{"compound": "intermetallic TiIr₂", "space_group": "Cmmm", "method": "DFT-HSE06", "unit-cell volume (Z = 4) [Å³]": 172.1}
{"compound": "intermetallic Li₃Bi", "space_group": "Immm", "method": "DFT (LDA)", "unit cell volume [Å³]": 141.0, "number of atoms in the cell": 8, "volume per atom [Å³]": 17.63}
{"compound": "scandium silver oxide ScAgO", "space_group": "P4/nmm", "method": "MACE-MPA-0 (machine-learned potential)", "volume of the unit cell [Å³]": 96.71, "number of formula units Z": 2, "volume per atom [Å³]": 16.12}
{"compound": "LiNO₃", "space_group": "R-3c", "method": "LAK", "volume of the conventional unit cell (hexagonal axes, 30 atoms) [Å³]": 282.3}
{"compound": "spinel Co₂ZnO₄", "method": "r2SCAN+rVV10", "unit cell volume [Å³]": 519.7, "number of atoms in the cell": 56}
{"compound": "K2BaPtO4", "space_group": "I-4m2", "method": "optB88-vdW", "cell volume V [Å³]": 278.2, "number of formula units Z": 2, "volume per atom [Å³]": 17.39}
{"compound": "intermetallic YNiGa₂Al₄", "space_group": "P4/mmm", "method": "DFT (LDA)", "unit cell volume [Å³]": 133.0, "number of formula units Z": 1}
{"compound": "CaCo3C", "space_group": "Pm-3m", "method": "DFT-r2SCAN", "volume of the unit cell [Å³]": 60.15, "number of formula units Z": 1, "volume per atom [Å³]": 12.03}
{"compound": "Mg₃Cd₃Se₅Te", "space_group": "P3m1", "method": "PET-MAD-S 1.6 (machine-learned potential)", "unit cell volume [Å³]": 344.3, "number of formula units Z": 1, "volume per atom [Å³]": 28.69}
{"compound": "AlGa₃P₃Sb", "space_group": "Amm2", "method": "MACE-MPA-0 (machine-learned potential)", "cell volume [Å³]": 365.6, "number of atoms in the cell": 16}
{"compound": "MnFe6Al3", "space_group": "P21/m", "method": "DFT-r2SCAN", "volume of the conventional unit cell [Å³]": 250.6, "number of formula units Z": 2}
{"compound": "tungsten molybdenum sulfide WMoS₄", "space_group": "Pmmn", "method": "rev-vdW-DF2", "unit cell volume [Å³]": 215.0, "number of atoms in the cell": 12}